DFT results

Within r²SCAN+SOC, La₃Pt₃InSn₂ [Amm2, orthorhombic] is found to have a volume of the conventional unit cell (18 atoms) of 428.5 Å³.
BaCu₂O₂ [I4₁/amd, tetragonal] was studied in DFT-r2SCAN, where its unit-cell volume (20 atoms) equals 329.4 Å³.
Within DFT-r2SCAN, Pt₅Cu₃ [P1, triclinic] is found to have a unit cell volume of 112.2 Å³ and a number of formula units Z of 1.
L12 TiNi₃ [Pm3̄m, cubic] was studied in DFT-r2SCAN, where its volume of the conventional unit cell equals 45.56 Å³ and its number of formula units Z equals 1.
Within rigid-ion Morse (force field), baddeleyite (ZrO₂) is found to have a unit-cell volume (12 atoms) of 141.6 Å³.
Within DFT-PBE, K₂Ti₃Se₆ [P3̄1m, trigonal] is found to have a unit cell volume of 283.5 Å³ and a number of formula units Z of 1.
Within DFT-r2SCAN, ordered Hf₀.₅Zr₀.₅O₂ [Pmn2₁, orthorhombic] is found to have a conventional cell volume of 120.1 Å³ and a number of atoms in the cell of 12.
alpha-Ti [P63/mmc] was studied in DFT-PBEsol, where its conventional cell volume equals 33.27 Å³ and its number of atoms in the cell equals 2.